r²SCAN predicts that Zn4Ga3Al [C2/m] has a hull distance of 90 meV per atom, an energy of cohesion of 2.16 eV per atom, a Fermi-level density of states of 0.28 per eV per atom, an unrenormalized Sommerfeld coefficient γ0 of 5.20 mJ/(mol K²) and a ρ of 6.07 g cm⁻³. r²SCAN predicts that Y3CuSiS7 [No. 173] has a heat capacity at 50 K and constant volume of 60 J/(mol K), a heat capacity at 100 K and constant volume of 150 J/(mol K), a heat capacity at 200 K and constant volume of 235 J/(mol K), a heat capacity at 298 K and constant volume of 266 J/(mol K), a heat capacity at 600 K and constant volume of 290 J/(mol K) and a heat capacity at 1000 K and constant volume of 296 J/(mol K). r²SCAN predicts that Na2PtS2 [No. 36] has a vibrational entropy at 50 K of 17.0 J/(mol K), a vibrational entropy at 100 K of 53.5 J/(mol K), a vibrational entropy at 200 K of 117.0 J/(mol K), a vibrational entropy at 298 K of 161.0 J/(mol K), a vibrational entropy at 600 K of 244.5 J/(mol K) and a vibrational entropy at 1000 K of 307.5 J/(mol K). PBEsol+DMFT predicts that Sc4Ru [I4/m] has an electronic specific-heat coefficient γ of 12.135 mJ/(mol K²). PBEsol+DMFT predicts that VSn2S2Se4 [No. 156] has an electronic specific-heat coefficient γ of 87.102 mJ/(mol K²). r2SCAN+rVV10 gives RbMnSb [No. 129] a vibrational entropy at 50 K of 22.2 J/(mol K), a vibrational entropy at 100 K of 56.7 J/(mol K), a vibrational entropy at 200 K of 102.6 J/(mol K), a vibrational entropy at 298 K of 131.1 J/(mol K), a vibrational entropy at 600 K of 182.7 J/(mol K) and a vibrational entropy at 1000 K of 220.8 J/(mol K). r2SCAN+rVV10, harmonic, at constant volume gives LaHBr2 [No. 194] a molar heat capacity at constant volume at 298 K (harmonic, r²SCAN) of 78.8 J/(mol K). r²SCAN gives Rh4IrGa5 [No. 123] a hull distance of 1 meV per atom, an energy of cohesion of 4.98 eV per atom, a Fermi-level density of states of 0.31 per eV per atom, an unrenormalized Sommerfeld coefficient γ0 of 7.4 mJ/(mol K²), a ρ of 11.63 g cm⁻³ and a DFT+SOC formation energy of -0.662 eV per atom. r²SCAN gives Mn2AlCr3S8 [R-3m] a vibrational entropy at 50 K of 17 J/(mol K), a vibrational entropy at 100 K of 78 J/(mol K), a vibrational entropy at 200 K of 223 J/(mol K), a vibrational entropy at 298 K of 337 J/(mol K), a vibrational entropy at 600 K of 566 J/(mol K) and a vibrational entropy at 1000 K of 741 J/(mol K). r²SCAN gives Ti4MoGe3 [No. 140] a hull distance of 0.0 meV per atom, an energy of cohesion of 5.16 eV per atom, a Fermi-level density of states of 0.50 per eV per atom, an unrenormalized Sommerfeld coefficient γ0 of 9.52 mJ/(mol K²) and a ρ of 6.69 g cm⁻³. r2SCAN+rVV10, harmonic, at constant volume gives Ag2CdSnTe4 [No. 121] a molar heat capacity at constant volume at 298 K (harmonic, r²SCAN) of 194.4 J/(mol K). PBEsol+DMFT gives Hf3Co4Al [No. 166] (cell parameters taken from Hf3Ru4Al) an electronic specific-heat coefficient γ of 48.384 mJ/(mol K²). PBEsol+DMFT predicts that dimolybdenum nitride (Mo2N) [No. 166] has an electronic specific-heat coefficient γ of 4.761 mJ/(mol K²). r²SCAN predicts that Sc2Co3Al [P63/mmc] has a hull distance of 0.0 meV per atom, an energy of cohesion of 4.69 eV per atom, a Fermi-level density of states of 0.71 per eV per atom, an unrenormalized Sommerfeld coefficient γ0 of 10.02 mJ/(mol K²) and a ρ of 5.55 g cm⁻³. r²SCAN gives LaNi2Zn9 [No. 141] a hull distance of 0.0 meV per atom, an energy of cohesion of 2.52 eV per atom, a Fermi-level density of states of 0.58 per eV per atom, an unrenormalized Sommerfeld coefficient γ0 of 16.4 mJ/(mol K²) and a ρ of 7.79 g cm⁻³. PBEsol+DMFT predicts that ZrTiAu [Imma] (on the lattice of ZrTiIr) has an electronic specific-heat coefficient γ of 11.052 mJ/(mol K²). PBEsol+DMFT predicts that the Rh2ZnGe(110) surface [No. 123] (thickness t = 4.2 Å) has an electronic specific-heat coefficient γ of 5.092 mJ/(mol K²). PBEsol+DMFT gives NiZn2Al6 [P-62m] an electronic specific-heat coefficient γ of 7.083 mJ/(mol K²). r²SCAN gives SrYAu [No. 129] a hull distance of 69 meV per atom, an energy of cohesion of 3.69 eV per atom, a Fermi-level density of states of 1.27 per eV per atom, an unrenormalized Sommerfeld coefficient γ0 of 8.97 mJ/(mol K²), a ρ of 6.41 g cm⁻³ and a DFT+SOC formation energy of -0.615 eV per atom. r²SCAN predicts that Pd3S4 [No. 227] has a hull distance of 89 meV per atom, an energy of cohesion of 3.77 eV per atom, a Fermi-level density of states of 0.28 per eV per atom, an unrenormalized Sommerfeld coefficient γ0 of 4.55 mJ/(mol K²) and a ρ of 5.87 g cm⁻³. r2SCAN+rVV10 predicts that K3Cu2NpCl9 [No. 12] has a hull distance of 63 meV per atom, an energy of cohesion of 3.65 eV per atom, a Fermi-level density of states of 0.17 per eV per atom, an unrenormalized Sommerfeld coefficient γ0 of 5.9 mJ/(mol K²), a ρ of 3.42 g cm⁻³ and a DFT+SOC formation energy of -1.796 eV per atom. r²SCAN gives AlB2-type zirconium boride [No. 191] a λe-ph of 0.13, a proportion of the total e-ph coupling strength λ carried by the three lowest-lying branches of 52 %, a superconducting transition temperature of 0.00 K, an anisotropic superconducting transition temperature of 0.00 K, a phonon-enhanced Sommerfeld coefficient of 0.72 mJ/(K² mol of formula units) and a N(EF) for both spins of 0.09 per eV per atom. When ZrB2 (P6/mmm) is measured, the Sommerfeld coefficient is 0.93 mJ/(mol K²). a learned potential, quasi-harmonic to first order, at constant pressure, without any electrons' part, on a structure that the potential relaxed and DFT didn't predicts that V3Co2SiO [Fd-3m] has a heat capacity at constant pressure at 300 K by a learned potential of 151.9 J/(mol K). r²SCAN gives BaRhCuSb2 [No. 129] a hull distance of 93 meV per atom, an energy of cohesion of 3.91 eV per atom, a Fermi-level density of states of 0.59 per eV per atom, an unrenormalized Sommerfeld coefficient γ0 of 6.90 mJ/(mol K²), a ρ of 7.72 g cm⁻³ and a DFT+SOC formation energy of -0.619 eV per atom. r²SCAN gives AgMn4S8 [No. 216] a hull distance of 20 meV per atom, an energy of cohesion of 3.75 eV per atom, a Fermi-level density of states of 0.33 per eV per atom, an unrenormalized Sommerfeld coefficient γ0 of 10.1 mJ/(mol K²) and a ρ of 3.91 g cm⁻³. r2SCAN, harmonic predicts that Pd2AuCd [No. 123] has an ω_upper/ω_lower of the lowest phonon gap (r2SCAN, 1 if none) of 1, a zero-point energy (r2SCAN) of 21.7 meV per atom and a harmonic vibrational entropy at 298 K from r2SCAN of 166.0 J/(mol K). PBEsol+DMFT predicts that Ca2RhPt3 [No. 166] (sheared by +6.75% between the [1-100] and [0001] axes) has an electronic specific-heat coefficient γ of 5.292 mJ/(mol K²). PBEsol+DMFT gives the HfTiAg2(110) surface [No. 99] (thickness t = 4.7 Å) an electronic specific-heat coefficient γ of 21.192 mJ/(mol K²). PBEsol+DMFT predicts that Ni2PtAg3Bi6 [No. 148] (+1% equibiaxial strain in (0001)) has an electronic specific-heat coefficient γ of 12.82 mJ/(mol K²). r²SCAN predicts that Yb5Ni4Ge10 [No. 127] has a hull distance of 23 meV per atom, an energy of cohesion of 4.17 eV per atom, a Fermi-level density of states of 0.74 per eV per atom, an unrenormalized Sommerfeld coefficient γ0 of 33.2 mJ/(mol K²), a ρ of 9.01 g cm⁻³ and a DFT+SOC formation energy of -0.635 eV per atom. r²SCAN gives amorphous Fe–Hf–B (67 at.% Fe, 8 at.% Hf and 25 at.% B) (remark: a learned potential made the glass) a S_vib(300 K) of 3.01 k_B per atom and a zero-point vibrational energy of 51.0 meV per atom. r2SCAN+rVV10 predicts that amorphous Al56Hf29La15 oxynitride with 13% N (remark: a learned potential made the glass) has a S_vib(300 K) of 2.10 k_B per atom and a zero-point vibrational energy of 77.3 meV per atom.